{"compound": "YFe6As4", "space_group": "P-6m2", "method": "r²SCAN", "cell volume V (Z = 1) [Å³]": 163.2}
{"compound": "Mg2Pd3Sn3", "space_group": "P63/mcm", "method": "r²SCAN", "conventional cell volume [Å³]": 314.1, "number of formula units Z": 2, "volume per atom [Å³]": 19.63}
{"compound": "Nb3Sb2Te5", "space_group": "I-43m", "method": "r²SCAN", "cell volume [Å³]": 968.0, "number of atoms in the cell": 40}
{"compound": "InS", "space_group": "Pnnm", "method": "PBE", "cell volume (8 atoms) [Å³]": 205.7, "volume per atom [Å³]": 25.71}
{"compound": "AgAl", "space_group": "Amm2", "method": "r²SCAN", "cell volume (Z = 6) [Å³]": 214.2, "volume per atom [Å³]": 17.85}
{"compound": "Pb2GeCl6", "space_group": "P212121", "method": "r2SCAN+rVV10", "unit cell volume [Å³]": 924.1, "number of formula units Z": 4}
{"compound": "Li2ZnSi", "space_group": "P63/mmc", "method": "r²SCAN", "volume of the unit cell [Å³]": 124.9, "number of atoms in the cell": 8}
{"compound": "BaAgAsO4", "space_group": "Cmcm", "method": "PBEsol", "volume of the conventional unit cell [Å³]": 462.1, "number of atoms in the cell": 28}
{"compound": "Ge2Si3", "space_group": "R3m", "method": "PET-MAD-S 1.6 (machine-learned potential)", "cell volume (hexagonal axes) [Å³]": 634.3, "number of formula units Z": 6}
{"compound": "ordered Hg0.25Zn0.75Te", "space_group": "Pmm2", "method": "HSE06", "unit-cell volume (8 atoms) [Å³]": 243.8}
{"compound": "TaReSi", "space_group": "P-62m", "method": "r²SCAN", "cell volume V (9 atoms) [Å³]": 132.6, "volume per atom [Å³]": 14.73}
{"compound": "skutterudite Sn3Ir2Te3", "method": "r2SCAN+rVV10", "volume of the conventional unit cell (hexagonal axes) [Å³]": 2465, "number of atoms in the cell": 96}
{"compound": "NiCoSi", "space_group": "F-43m", "method": "LDA", "cell volume [Å³]": 143.2, "number of formula units Z": 4, "volume per atom [Å³]": 11.93}
{"compound": "In2B3N5", "space_group": "I-4m2", "method": "PET-OMat-S (machine-learned potential)", "unit cell volume [Å³]": 184.3, "number of atoms in the cell": 20, "volume per atom [Å³]": 9.215}
{"compound": "MoSeTe", "space_group": "R3m", "method": "r2SCAN+rVV10", "volume of the conventional unit cell (hexagonal axes, Z = 3) [Å³]": 207.6, "volume per atom [Å³]": 23.07}
{"compound": "CaMg3As2N6", "space_group": "P1", "method": "PET-OMat-S (machine-learned potential)", "cell volume V [Å³]": 157.7, "number of atoms in the cell": 12, "volume per atom [Å³]": 13.15}